{"compound": "L12 Pt3Fe", "space_group": "Pm-3m, #221", "method": "PBE0", "net moment per formula unit [μB]": 5.43}
{"compound": "DyZnSi", "space_group": "P-6m2", "method": "DFT-PBEsol", "remark": "another spin order may be lower", "magnetic moment [μB/formula unit]": 4.87}
{"compound": "Pt2Fe3", "space_group": "P4/mmm, #123", "method": "DFT-r2SCAN", "total magnetization [μB per formula unit]": 9.98}
{"compound": "Sn4Cu3I", "space_group": "R-3m, #166", "method": "r2SCAN+rVV10", "total magnetization [μB per formula unit]": 0.00}
{"compound": "NdBa2SbO6", "space_group": "R-3, #148", "method": "DFT-PBEsol", "remark": "other calculations of this phase find no net moment", "net moment per formula unit [μB]": 3.0}
{"compound": "Sr5Cr2VO10", "space_group": "I4mm", "method": "PBE+U", "remark": "another spin order may be lower", "net magnetic moment [μB per formula unit]": 2.0}
{"compound": "Sc3InO6", "space_group": "Ia-3", "method": "DFT-r2SCAN", "total magnetic moment per formula unit [μB]": 0.00}
{"compound": "Al2Co5Zr", "space_group": "R-3m, #166", "method": "r2SCAN+rVV10", "remark": "doubtful: the run may have ended in a false, metastable or unconverged electronic or spin state; another spin order may be lower", "total spin moment [μB/formula unit]": 1.88}
{"compound": "β-nickel diphosphate", "method": "r2SCAN+U+rVV10", "magnetic moment [μB/formula unit]": 0.00}
{"compound": "Ca2SrP2", "space_group": "P-3m1, #164", "method": "HSEsol", "magnetic moment [μB per formula unit]": 0.00}
{"compound": "potassium tin iodide", "space_group": "Cmcm, #63", "method": "DFT-r2SCAN", "total magnetic moment per formula unit [μB]": 0.00}
{"compound": "TlRb2Sb3", "space_group": "R3m, #160", "method": "HSEsol", "magnetic moment [μB per formula unit]": 0.00}
{"compound": "ScLu2Ba4HO7I2", "space_group": "I4mm, #107", "method": "DFT-r2SCAN", "magnetic moment [μB/formula unit]": 0.00}
{"compound": "C-type dysprosium(III) oxide", "method": "DFT-r2SCAN", "remark": "4f moments left out", "total magnetic moment [μB per formula unit]": 0.00}
{"compound": "CoFe3P4O16", "space_group": "Pm, #6", "method": "r2SCAN+U", "magnetic moment [μB per formula unit]": 1.00}
{"compound": "TaCoSr4O8", "space_group": "Cmmm, #65", "method": "DFT-r2SCAN", "magnetic moment [μB per formula unit]": 0.00}